Computed values

formula  symmetry  functional  result
orthorhombic BaPdPtIn5  Imm2  r2SCAN  Pd quadrupolar coupling magnitude 17.0 MHz; position of the highest-frequency peak in the palladium NQR spectrum 4.96 MHz
monoclinic InVTe2O8  P21/c  r2SCAN+rVV10  V quadrupolar coupling magnitude 3.37 MHz; position of the highest-frequency peak in the vanadium NQR spectrum 0.647 MHz
tetragonal Y5Ni2As  I4/mcm  r2SCAN  As quadrupolar coupling magnitude 4.50 MHz; position of the highest-frequency peak in the arsenic NQR spectrum 2.25 MHz
orthorhombic Hf4AlN2  Cmcm  r2SCAN  N quadrupolar coupling magnitude 0.643 MHz; position of the highest-frequency peak in the nitrogen NQR spectrum 0.608 MHz
Ba2Pd3CuGe4  P-4m2  r2SCAN  Cu quadrupolar coupling magnitude 7.08 MHz; position of the highest-frequency peak in the copper NQR spectrum 3.54 MHz
tetragonal Sr2MnTaO6  I4/mmm  r2SCAN+U  Mn quadrupolar coupling magnitude 35.1 MHz; position of the highest-frequency peak in the manganese NQR spectrum 10.5 MHz; principal component of the electric field gradient at the tantalum site -14.2 ×10²¹ V/m²; (V_xx − V_yy)/V_zz at the Ta site 0.00; Ta quadrupolar coupling magnitude 1089 MHz; position of the highest-frequency peak in the tantalum NQR spectrum 233 MHz
rhombohedral Ba2PdAgAl6  R-3m  r2SCAN  Pd quadrupolar coupling magnitude 3.83 MHz; position of the highest-frequency peak in the palladium NQR spectrum 1.15 MHz; principal component of the electric field gradient at the silver site -0.46 ×10²¹ V/m²; (V_xx − V_yy)/V_zz at the Ag site 0.00; principal component of the electric field gradient at the aluminum site -2.50 ×10²¹ V/m²; (V_xx − V_yy)/V_zz at the Al site 0.54
orthorhombic SrLaPd2  Amm2  r2SCAN  La quadrupolar coupling magnitude 15.9 MHz; position of the highest-frequency peak in the lanthanum NQR spectrum 3.41 MHz